Calculated properties

NbCo2Cu (Fm-3m) was studied in PBEsol, where its atomic volume equals 12.0 Å3/atom. Within r2SCAN, GaAg2Ca8 (Cm) is found to have a net magnetization of 0.001 T and a P(E_F) of -17 %. Within r²SCAN+rVV10, Ag2CsI2Cl (Cmcm) is found to have an E above hull of 49 meV atom⁻¹, an atomisation energy per atom of 2.80 eV/atom, a D_calc of 4.90 g cm⁻³ and a heat of formation with spin-orbit effects included of -0.901 eV/atom. an orthorhombic Sr2Ta2O7(010)/orthorhombic Sb2Se3(100) heterostructure was studied in r²SCAN+rVV10 with HSE06 band edges, where its valence band offset ΔE_v (positive if lower in Sb2Se3) equals -1.93 eV and its conduction band offset ΔE_c (positive if lower in Sb2Se3) equals 1.09 eV. Ge4Te3Se4 (P-1) was studied in r²SCAN+rVV10, where its net spin moment equals 0.00 Bohr magnetons per atom. Within r2SCAN, V2PdC (P63/mmc) is found to have an unscreened free-carrier plasma energy ħω_p of 4.36 eV, a minimum Drude plasma frequency over polarization directions of 3.47 eV, a lowest bulk plasmon energy of 11.55 eV, a plasmonic FOM (−Re ε/Im ε) at 633 nm of 0.27, an α_s (opaque sample) of 37 % and a T_vis of a 10 nm film of 18 %. Within r2SCAN, Sc4GeSiN2 (P-6m2) is found to have a bulk resistivity times mean free path along the axis where the product is largest of 95.6 ×10⁻¹⁶ Ω m². Within r2SCAN, Ag2MgSnS4 (I-4) (remark: signs depend on the cell's orientation) is found to have an electro-optical coefficient r63 of -3.23 pm/V, an electro-optical coefficient r41 of -3.19 pm/V, an electro-optical coefficient r51 of 0.24 pm/V and an electro-optical coefficient r13 of 0.18 pm/V. rhombohedral KPrTe2(10-11) with an orthorhombic CrB(010) overlayer, fit 2 was studied in r²SCAN+rVV10 with HSE06 band edges (remark: this method failed a lab check: a barrier's change between two metals on one substrate; 4f levels left out), where its n-SBH equals 0.523 eV and its p-SBH equals 1.08 eV. Within r²SCAN+rVV10 shifted to the HSE06 gap, KRb2OBr (P4/mmm) is found to have a RI (long-wavelength limit) of 1.66, a high-frequency dielectric constant of 2.76, a refractive index at 589 nm of 1.71, an optical birefringence (λ → ∞) of 0.023, a Δn at 589 nm of 0.008 and a direct optical absorption onset E_onset at 1 μm⁻¹ of 1.81 eV. Within r2SCAN, a (210) slab of MoScBaRbO6 (F-43m) is found to have a surface energy per unit area of 1.07 J/m². Te on Sb's site in Ca2Sb2S5 (P21/c) (site 4e at 0.38 0.66 0.95, in the growth that favours it most) was studied in r²SCAN+rVV10 with HSE06 band edges (remark: further charges may be stable), where its defect formation energy E^f for a mid-gap Fermi level equals 0.73 eV. Hf14.4Ti8.2Si6.5Al5.1O65.8 glass was studied in r²SCAN+rVV10 (remark: a learned potential made the glass), where its Cahill–Pohl κ_min at 300 K equals 1.0 W/m-K, its Cahill-Pohl lower limit to the thermal conductivity at high T equals 1.1 W/m-K, its longitudinal sound speed c_L equals 5.23 km s⁻¹ and its transverse sound velocity equals 2.81 km s⁻¹. Within r²SCAN+rVV10, ScTlSe2 (R-3m) (at a temperature of 300 K) is found to have an intragrain lattice thermal conductivity along a for a grain size of 100 nm of 1.6 W/m-K, a κ_L along b in a single 100 nm grain of 1.6 W/m-K and a lattice thermal conductivity along the c axis within a single 100 nm grain of 0.78 W/m-K. RbCs2AsF6 (Fm-3m) (under biaxial strain of -1.2% in the (110) plane) was studied in HSE06, where its D_calc equals 4.237 g cm⁻³, its mean NN distance equals 2.364 Å, its minimum distance from Rb to its nearest neighbors equals 2.650 Å, its distance from Rb to its farthest first-shell neighbor equals 2.694 Å and its (110) out-of-plane strain equals 1.202 %. Within r2SCAN, CuZrAs2 (P4/nmm) is found to have a real part of the relative permittivity at 633 nm of 2.8 and an ε_2 at 633 nm of 23.